When Bi2MgTiO6 (space group R3, rhombohedral) is calculated with r²SCAN, the minimum Ti–O interatomic distance is 1.88 angstrom, the minimum Mg–O interatomic distance is 2.03 angstrom and the minimum Bi–O interatomic distance is 2.23 angstrom.
When conduction-band electrons in K4P3 (space group Cmcm, orthorhombic) is calculated with r2SCAN+SOC (remark: The undoped crystal's own electrons and holes change the coefficient by 10 μV/K or more up to 10²⁰ per cm³ at 300 K, up to 10²¹ at 600 K and up to 10²¹ at 900 K, and the second set's often at heavier doping and lower temperature too. Those values, of which some even have their sign reversed, hang on the overlap, and on giving electrons and holes the same relaxation time. r2SCAN can close a real gap. HSE06 gives these bands no gap), the S (600 K, doping 1e+20 cm⁻³) is 3 μV/K and the S (600 K, doping 1e+21 cm⁻³) is 6 μV/K.
We ran PET-OMat-S (machine-learned potential) on Mg2Hg5STe6 (space group R3m) and found that its formation energy per atom is -0.36 eV atom⁻¹.
We ran HSE on orthorhombic CoTe2 (space group Pnnm) and found that its calculated energy gap for one spin direction is 1.36 eV.
When Ti2FePdCu2Al2 (space group P-4m2, tetragonal) is calculated with r2SCAN+SOC, the anisotropy constant K is 0.051 MJ/m³ and the magneto-crystalline anisotropy energy E_MCA is 0.035 meV per magnetic atom.
We ran PET-OMat-S (machine-learned potential) on Ca4SbBr5 (space group C2/m, monoclinic) (uniaxial strain ε = +3% along [010]) and found that its energy difference ΔE with respect to the unstrained lattice is 3.564 meV/atom and its longitudinal stress in uniaxial tension (+) or compression (−) is 1.083 GPa.
We ran r²SCAN on RbTaV2O8 (space group Pnma, orthorhombic) and found that its hole eff. mass (b direction) is 9.6 mₑ, its a-axis hole mass m_h,a is 11 mₑ and its hole effective mass along the c axis is 15 mₑ.
When ZrS (space group P4/nmm, tetragonal) is calculated with r²SCAN, the ⟨V_Bader⟩(Zr) is 14.7 Å³ and the ⟨V_Bader⟩(S) is 21.3 Å³.
When YIn2GaBr6 (space group R3) is calculated with r2SCAN+rVV10, the formation energy per atom is -1.21 eV atom⁻¹.
We ran r²SCAN on Cs2NaAsO4 (space group P21/m, monoclinic) and found that its bulk modulus is 36 GPa.
We ran r2SCAN+D3(BJ) on CsScTe2 (space group R-3m) and found that its harmonic mean of the directional hole effective masses is 0.319 mₑ.
We ran optB86b-vdW on HfZrMoZn (space group F-43m, cubic) (remark: doubtful: it includes the strain energy of another functional's geometry) and found that its formation energy per atom is -0.13 eV atom⁻¹.